r²SCAN predicts that rhombohedral SrPdBr₆ (#166) has a density ρ of 4.088 g cm⁻³, a ⟨d_NN⟩ of 2.572 Å, a lattice parameter a of 11.22 Å, a c-axis lattice parameter of 7.530 Å and a mean first-shell distance ⟨R⟩ for the Br site of 2.498 Å.
GGA-PBEsol predicts that Fe2Rh8Zn2SnPb3 (I4/mmm) (+0.8% uniaxial strain along [001]) has a density of states N(E) averaged over approximately E_F ± 0.4 eV of 0.687 states/eV per atom, a DOS spin polarization near E_F of -54.13 %, a largest on-site spin moment of 3.166 Bohr magnetons, a strain energy of 0.291 meV/atom and a uniaxial normal stress (compression negative) of 0.873 GPa.
r2SCAN + spin-orbit coupling predicts that p-type transport in monoclinic Bi₂(SO₄)₃ (#15) has a maximum S²σ/τ at room temperature of 14 ×10¹⁰ W/(m K² s), a maximum S²σ/τ at 600 K of 13 ×10¹⁰ W/(m K² s) and a maximum S²σ/τ at 900 K of 12 ×10¹⁰ W/(m K² s).
r²SCAN gives La6CuPdAl6Si4 (P-62m) a mean atomic volume of 22.2 A^3/atom.
r²SCAN gives francisite-type YCu₃O₂(SeO₃)₂Cl (300 K) a lattice thermal conductivity along the a axis within a single 100 nm grain of 1.3 W/m-K, a grain-interior phonon thermal conductivity parallel to b at 100 nm grain size of 1.4 W/m-K and a phonon thermal conductivity in the c direction inside one 100 nm grain of 0.82 W/m-K.
r2SCAN+U gives Ba2CeReO6 (C2/m) a mean atomic volume of 15.3 A^3/atom.
r2SCAN+U+rVV10 gives C2H9FeNO7P2 (P-1) a m*_DOS (electrons) of 27 m₀, an effective density of states for electrons at room temperature of 3.4e+21 per cm³, a gap to the next-higher conduction band in the same spin channel of 0.01 eV, a hole density-of-states effective mass of 19 m₀, a N_V (300 K) of 2.1e+21 per cm³ and a separation of the two highest valence bands in the VBM spin channel of 0.15 eV.
DFT-LDA predicts that tetragonal Ti₄WCu₃ (#123) (at the lattice parameters of Ti₄WZn₃) (remark: doubtful: the smearing may have much effect on the result) has a density of states N(E) averaged over approximately E_F ± 0.2 eV of 1.321 states/eV per atom, a DOS spin polarization near E_F of -0.11 % and a largest on-site spin moment of 0.312 Bohr magnetons.